First-principles data

Task: estimate the DFT-HSE06 result for Ac2Be2O5 (space group C2/c, no. 15).
Answer: phonon thermal conductivity along a at 300 K from the BTE with HSE06 force constants 2.90 W/m·K, HSE06 phonon thermal conductivity in the b direction at 300 K from Boltzmann transport theory 2.47 W/m·K, κL along c at 300 K (HSE06, phonon BTE) 2.70 W/m·K, phonon mean free path at 50% cumulative lattice thermal conductivity at 300 K (BTE, HSE06) 3.8 nm, direction-averaged LTC in the isotopically pure limit at 300 K (phonon BTE at the HSE06 level) 2.69 W/m·K and 4ph share of the total scattering rate of heat-carrying phonons at 300 K (HSE06 phonon BTE) 15.4 %